Simulation summary

Q: What does r²SCAN+U give for MgNiGe2O6 (C2/c)?
A: The net moment is 0.0 μB per atom.